Simulation summary

crystal	symmetry	functional	calculated spin-orbit-corrected direct band-gap energy [eV]
LiBa$_{2}$LaTe$_{4}$	#10	r2SCAN+rVV10	1.03
Na$_{5}$AuO$_{3}$	#12	r2SCAN meta-GGA	2.57
Ba$_{3}$MgSn$_{2}$	#72	r2SCAN meta-GGA	0.39
K$_{2}$AuOH	#11	r2SCAN meta-GGA	2.84
TlAu$_{3}$O$_{6}$	#12	r2SCAN+rVV10	1.55
C$_{16}$H$_{13}$IN$_{2}$S	#2	r2SCAN+rVV10	2.57